DFT results

crystal; space group; case; functional; defect luminescence FWHM at room temperature [eV]; HR factor of the defect
forsterite (Mg2SiO4); Pnma; Li on Mg's site; the study of a defect (r²SCAN, along one configuration coordinate); 0.82; 17.5